At the hybrid DFT (HSE06) level, FeMg3O4 (Fmmm) shows a calculated lowest direct bandgap of 3.33 eV.
According to DFT (r2SCAN), Tl2LiNaF8 (P2/m) has a calculated lowest direct bandgap of 2.98 eV and a calculated band gap including spin-orbit coupling of 2.84 eV.
According to GW (G0W0 from r²SCAN), Nb3Sc11O24 (P1) has a calculated lowest direct bandgap of 5.23 eV, a quasiparticle weight at the valence band maximum of 0.76, a Z factor at the conduction band edge of 0.78, a calculated band gap including spin-orbit coupling of 5.18 eV and a calculated lowest direct bandgap including spin-orbit interaction of 5.22 eV.
According to DFT (r2SCAN), MgCa2PN (P4/mmm) has a calculated lowest direct bandgap of 0.06 eV.